DFT results

| formula | space group | method | result |
|---|---|---|---|
| Sr2Pd2Sb3 (strontium palladium antimonide) | Cmcm, No. 63 | r2SCAN+rVV10 | unit cell volume 715.1 Å³; number of atoms in the cell 28 |
| rock-salt strontium selenide | - | DFT (LDA) | unit cell volume (8 atoms) 230.9 Å³; volume per atom 28.86 Å³ |
| FeB-type YPt | Pnma | DFT (r2SCAN) | unit-cell volume 176.5 Å³; number of atoms in the cell 8 |
| NbTaAsN | Pc, No. 7 | DFT (PBEsol) | unit-cell volume 127.8 Å³; number of atoms in the cell 8 |
| Cd4S2SeTe | P4mm, No. 99 | LAK | volume of the conventional unit cell (8 atoms) 200.2 Å³ |
| BiCuTe2 (bismuth copper telluride) | Pnma, No. 62 | r2SCAN+D4 | cell volume V (Z = 4) 477.8 Å³ |
| Ag2AcBSeS3 | P1, No. 1 | DFT (r2SCAN) | unit cell volume 167.1 Å³; number of atoms in the cell 8 |
| ScMo4N6 | P-31m | DFT (r2SCAN) | unit cell volume 234.7 Å³; number of formula units Z 2; volume per atom 10.67 Å³ |
| RbY2InS4 | P-6m2 | DFT (PBEsol) | unit-cell volume (8 atoms) 203.4 Å³ |
| Ba3NiC3N3 | P63/m, No. 176 | DFT (r2SCAN) | cell volume V (Z = 2) 424.4 Å³ |
| Au2In3Sn intermetallic | R3m, No. 160 | PET-OMAD-S (machine-learned potential) | volume of the unit cell (hexagonal axes) 425.4 Å³; number of formula units Z 3 |
| TiSi3C4 | P3m1, No. 156 | DFT (PBE) | unit cell volume 89.22 Å³; number of formula units Z 1 |
| Nb4C3 (niobium carbide) | C2/c, No. 15 | r2SCAN+rVV10 | unit cell volume 352.2 Å³; number of atoms in the cell 28; volume per atom 12.58 Å³ |
| ordered Cd0.8Zn0.2Te | I-4m2, No. 119 | N12 | cell volume V 666.3 Å³; number of atoms in the cell 20 |
| ZnTeO4 | P2/c, No. 13 | DFT (r2SCAN) | unit cell volume 133.8 Å³; number of atoms in the cell 12; volume per atom 11.15 Å³ |
| InS3 (indium sulfide) | C2, No. 5 | hybrid DFT (HSE06) | volume of the unit cell 470.4 Å³; number of formula units Z 4; volume per atom 29.40 Å³ |
| SnGeSeTe | Amm2, No. 38 | DFT (PBEsol) | unit-cell volume 632.8 Å³; number of formula units Z 6 |
| RuMo5Al2 intermetallic | P-4m2, No. 115 | r2SCAN+D3(BJ)+SOC | volume of the conventional unit cell 117.7 Å³; number of atoms in the cell 8 |
| LaBiO3 (lanthanum bismuth oxide) | P3m1, No. 156 | DFT (r2SCAN) | volume of the conventional unit cell (5 atoms) 80.90 Å³ |
| NaBaP (sodium barium phosphide) | P-62m, No. 189 | HSEsol | cell volume V 248.3 Å³; number of atoms in the cell 9 |
| NaCaScF6 | P3 | DFT (r2SCAN) | cell volume 100.8 Å³; number of formula units Z 1 |
| Ta2ZrTiN4 | Cmmm | DFT (r2SCAN) | volume of the conventional unit cell 171.1 Å³; number of formula units Z 2 |
| Fe3Al2Si4 (iron aluminum silicide) | Cmcm, No. 63 | PBE0 | unit cell volume (36 atoms) 436.3 Å³ |
| ordered LuAs0.75P0.25 | Pm-3m, No. 221 | PET-MAD-S 1.6 (machine-learned potential) | cell volume 178.2 Å³; number of atoms in the cell 8; volume per atom 22.28 Å³ |
| Cu3SbTe4 | I-42m | hybrid DFT (HSE06) | volume of the conventional unit cell (16 atoms) 450.5 Å³; volume per atom 28.16 Å³ |
| V4Ni3AgO12 (vanadium nickel silver oxide) | C2/m, No. 12 | PBE+U | unit cell volume 407.6 Å³; number of atoms in the cell 40 |
| CoAgRu intermetallic | P2/m, No. 10 | MACE-MPA-0 (machine-learned potential) | unit cell volume (6 atoms) 86.02 Å³ |
| BiPb2SbSe5 | Cm, No. 8 | SCAN | conventional cell volume 546.9 Å³; number of atoms in the cell 18 |
| Ru6AlSi (ruthenium aluminum silicide) | P4/mmm, No. 123 | optB88-vdW | unit cell volume 110.3 Å³; number of atoms in the cell 8 |
| Mg2CuInS4 (magnesium copper indium sulfide) | I-42m, No. 121 | r2SCAN-L | volume of the conventional unit cell 349.4 Å³; number of formula units Z 2 |
| Lu3Al5O12 | Ia-3d | hybrid DFT (HSE06) | volume of the conventional unit cell 1688 Å³; number of formula units Z 8 |
| Mo2WS4Te2 | Cm, No. 8 | PET-OMat-S+D3(BJ) (machine-learned potential) | volume of the unit cell 355.2 Å³; number of formula units Z 2; volume per atom 19.73 Å³ |